First-principles data

With DFT (r2SCAN), we obtain for Sc5HfPd4 (P4/mmm) a calculated band gap of 0.00 eV.
Calculations on a (10-14) slab of Zr3ON (R-3) with DFT (r2SCAN) yield an electron work function of 2.86 eV.